DFT results

* Cd2SSe [I-42d]: r²SCAN cell volume V 433.9 Å³, number of formula units Z 4